First-principles data

| Compound | Space group | Theory | Calculated energy band gap [eV] |
|---|---|---|---|
| Cu₂Fe₃Ti(PO₄)₆ | P1, No. 1 | HSE06 | 0.34 |